- La2HgO4 (Pnma): r2SCAN meta-GGA K_0 97 GPa
- Cd2GeTe4 (I-4): DFT (PBEsol) K_0 31 GPa
- CaBiTe3 (calcium bismuth telluride) (C2/m): DFT (PBEsol) K_0 28 GPa
- Hf3Nb3Pt2 (Pmm2), on the lattice of Ta3Nb3Pt2: r2SCAN meta-GGA K_0 236 GPa
- intermetallic Pt16ZrBi (C2/m): DFT (PBEsol) K_0 252 GPa
- CaAgSb (calcium silver antimonide) (P6_3mc): DFT (PBEsol) K_0 58 GPa
- HfCoNiSi2 (hafnium cobalt nickel silicide) (I-4m2): DFT (PBEsol) K_0 188 GPa
- MgTaV2O6 (P1): r2SCAN+U K_0 177 GPa
- Rb4HClBr2 (P2/m): HSE06 hybrid DFT K_0 13 GPa
- CaPd2Sb2 (calcium palladium antimonide) (P4/nmm): r2SCAN meta-GGA K_0 86 GPa
- K3LaSb2O6 (P-3m1): r2SCAN meta-GGA K_0 40 GPa
- intermetallic Fe2AuPdNi4 (P4/mmm): EAM (force field) K_0 139 GPa
- BaCuInS3 (barium copper indium sulfide) (Cmcm): r2SCAN meta-GGA K_0 58 GPa
- La2Pd4Ge3Sb (P-4m2): r2SCAN meta-GGA K_0 110 GPa
- nickel germanide (P6/mmm): r2SCAN meta-GGA K_0 152 GPa
- Ni3CrTe4 (nickel chromium telluride) (P-43m): r2SCAN meta-GGA K_0 44 GPa